According to MACE-MPA-0 (machine-learned potential), tetragonal ScZnAlC2 (P-4m2, no. 115) has a unit-cell volume (5 atoms) of 67.75 Å³. At the r²SCAN level, AgAlSnSe4 (I-4) shows a unit-cell volume of 384.3 Å³, a number of atoms in the cell of 14 and a volume per atom of 27.45 Å³. According to DFT-LDA, cubic Sr4Cd (Pm-3m, no. 221) has a unit-cell volume of 239.7 Å³, a number of atoms in the cell of 5 and a volume per atom of 47.93 Å³. At the GGA-PBE level, tetragonal ZrSiTe (P4/nmm, no. 129) shows a unit-cell volume (6 atoms) of 137.2 Å³. According to GGA-PBEsol, hexagonal SrCo3Ga2 (P6/mmm, no. 191) has a unit-cell volume (Z = 1) of 90.77 Å³. At the EAM (force field) level, monoclinic Fe3Ni4 (C2/m, no. 12) shows a unit-cell volume (Z = 2) of 149.2 Å³. According to GGA-PBEsol, Ba2Pt4GeSb3 (P-4m2) has a unit-cell volume (Z = 1) of 228.6 Å³. At the HISS level, Pt2Ni3 (R-3m) (remark: doubtful) shows a unit-cell volume (hexagonal axes, 15 atoms) of 201.1 Å³. According to rev-vdW-DF2, TiHO (Pmmn) has a unit-cell volume of 63.66 Å³ and a number of formula units Z of 2. At the RPBE level, hexagonal close-packed Tm shows a unit-cell volume (2 atoms) of 63.38 Å³. At the r²SCAN level, triclinic CuWO4 (P-1) shows a unit-cell volume of 133.6 Å³, a number of atoms in the cell of 12 and a volume per atom of 11.13 Å³. At the GGA-PBEsol level, tetragonal GeZr4O10 (I4/mmm, no. 139) shows a unit-cell volume (30 atoms) of 317.0 Å³. According to mBEEF, orthorhombic BaRuN3 (Pmc21, no. 26) has a unit-cell volume (10 atoms) of 189.2 Å³. At the PET-OMat-S+D3(BJ) (machine-learned potential) level, orthorhombic BPS4 (I222, no. 23) shows a unit-cell volume of 255.7 Å³ and a number of atoms in the cell of 12. At the MACE-MPA-0 (machine-learned potential) level, monoclinic Co5Ir (C2/m, no. 12) shows a unit-cell volume of 140.6 Å³ and a number of atoms in the cell of 12. According to r²SCAN, rhombohedral HgZn6S7 (R3m, no. 160) has a unit-cell volume (hexagonal axes, 42 atoms) of 855.9 Å³. At the HSE level, orthorhombic Au4InSnSb2 (Fmmm, no. 69) shows a unit-cell volume (Z = 4) of 739.8 Å³. According to EAM (force field), MoSi2-type Zr2Pd has a unit-cell volume of 126.0 Å³ and a number of formula units Z of 2. According to revTPSS, cubic CaZrO3 has a unit-cell volume of 70.15 Å³ and a number of atoms in the cell of 5. According to r²SCAN, hexagonal BaRh4Sn6 (P-6m2, no. 187) has a unit-cell volume (Z = 1) of 229.6 Å³ and a volume per atom of 20.87 Å³. According to r²SCAN, tetragonal CsOsO4 (I41/a, no. 88) has a unit-cell volume (Z = 4) of 518.2 Å³. At the r²SCAN level, hexagonal Cu3Ge (P63/mmc, no. 194) shows a unit-cell volume (Z = 2) of 99.04 Å³ and a volume per atom of 12.38 Å³. At the GGA-PBEsol level, hexagonal Ag2S (P63/mmc, no. 194) shows a unit-cell volume (6 atoms) of 101.4 Å³. At the HSE level, monoclinic Ba2Lu2O5 (C2/m, no. 12) shows a unit-cell volume of 325.4 Å³ and a number of atoms in the cell of 18.